Within HSE, HfIrNi [Cmcm] is found to have a unit-cell volume of 187.1 Å³ and a number of atoms in the cell of 12.
TaNb2W3Al2 [C2] was studied in r²SCAN, where its unit cell volume (Z = 2) equals 261.3 Å³ and its volume per atom equals 16.33 Å³.
wayneburnhamite (Ca2Pb3Si3O11) was studied in r²SCAN, where its unit cell volume (Z = 3) equals 868.7 Å³.
Within vdW-DF, Li3WO3H3 [R3] is found to have a unit cell volume (hexagonal axes, Z = 3) of 320.8 Å³ and a volume per atom of 10.69 Å³.
Within r²SCAN, Y5MgS6 [C2/m] is found to have a cell volume V of 494.4 Å³ and a number of atoms in the cell of 24.
Within GGA-PBE, ordered Mg0.5Zn0.5S0.5Se0.5 [Pmm2] is found to have a conventional cell volume of 93.43 Å³ and a number of atoms in the cell of 4.
Within PET-OMat-S (machine-learned potential), TlIn4I5 [R-3m] is found to have a volume of the unit cell (hexagonal axes, 30 atoms) of 1321 Å³.
Y2Mn2CoCuGe4 [C222] was studied in HSE, where its unit-cell volume equals 355.7 Å³, its number of atoms in the cell equals 20 and its volume per atom equals 17.79 Å³.
CdZr3S [Cmcm] was studied in MACE-MPA-0 (machine-learned potential), where its unit-cell volume equals 422.2 Å³ and its number of atoms in the cell equals 20.
Within r²SCAN, Li2PbGeTe3Se [Cm] is found to have a volume of the conventional unit cell of 478.3 Å³ and a number of formula units Z of 2.
Within LDA, FeSi-type osmium monosilicide [P2_13] is found to have a volume of the unit cell of 105.7 Å³ and a number of formula units Z of 4.
Ac2O2S [P-3m1] was studied in r²SCAN+rVV10, where its volume of the conventional unit cell equals 109.5 Å³, its number of formula units Z equals 1 and its volume per atom equals 21.89 Å³.
Within HSE06+D3, ScSbSe3 [P2_1/m] is found to have a unit cell volume (Z = 2) of 265.8 Å³.
Within GGA-PBEsol, Ba2NbS2Se2 [I4/mmm] is found to have a unit cell volume of 369.0 Å³ and a number of atoms in the cell of 14.
Within r²SCAN, Cr2Ru [Fd-3m] is found to have a cell volume (24 atoms) of 289.9 Å³ and a volume per atom of 12.08 Å³.
Cs2InYBr6 [Fm-3m] was studied in r²SCAN+SOC, where its unit cell volume equals 1660 Å³, its number of atoms in the cell equals 40 and its volume per atom equals 41.50 Å³.
Within GGA-PBE, ordered Ta0.75Nb0.25O2 [P2/m] is found to have a unit cell volume of 144.2 Å³ and a number of atoms in the cell of 12.
Ba4TeSeH4 [Cmmm] was studied in GGA-PBEsol, where its unit cell volume equals 493.3 Å³ and its number of atoms in the cell equals 20.
Within r²SCAN, Ti3SnO [Pm-3m] (remark: doubtful) is found to have a volume of the unit cell of 74.80 Å³ and a number of formula units Z of 1.
Na4Tl2Cr2O7 [P2/c] was studied in PBE+U, where its unit cell volume (30 atoms) equals 506.1 Å³ and its volume per atom equals 16.87 Å³.
Hf2TiW3 [P63/mmc] was studied in r²SCAN, where its volume of the unit cell (Z = 2) equals 217.4 Å³.
Al2PSb [P3m1] was studied in PET-OMAD-S+D3(BJ) (machine-learned potential), where its volume of the conventional unit cell equals 94.97 Å³ and its number of formula units Z equals 1.
TiOSe [F-43m] was studied in MACE-MPA-0 (machine-learned potential), where its unit-cell volume (12 atoms) equals 193.8 Å³ and its volume per atom equals 16.15 Å³.
Within r²SCAN+U, MnPuF6 [Cmcm] is found to have a volume of the unit cell of 663.7 Å³ and a number of formula units Z of 4.
SnO2 [P3221] was studied in r²SCAN, where its volume of the conventional unit cell equals 150.6 Å³ and its number of formula units Z equals 3.
Within r²SCAN, AlSb [F-43m] is found to have a unit cell volume (Z = 4) of 236.4 Å³.
Tl2LiAgBr2Cl2 [Pmm2] was studied in GGA-PBEsol, where its unit cell volume equals 216.4 Å³, its number of atoms in the cell equals 8 and its volume per atom equals 27.04 Å³.
Within GGA-PBE, HfMoN2 [Pmm2] is found to have a cell volume of 43.96 Å³ and a number of atoms in the cell of 4.
Within r²SCAN, Lu4FeCo3C4 [P-4m2] is found to have a cell volume V of 345.6 Å³ and a number of formula units Z of 2.
HgCu5 [P-62m] was studied in LDA, where its conventional cell volume (6 atoms) equals 73.05 Å³ and its volume per atom equals 12.18 Å³.
CuIn2 [Fm-3m] was studied in r²SCAN, where its unit cell volume (12 atoms) equals 249.5 Å³ and its volume per atom equals 20.79 Å³.
NbRu2Fe [P4/mmm] was studied in SevenNet-l3i5 (machine-learned potential), where its volume of the unit cell equals 58.10 Å³ and its number of formula units Z equals 1.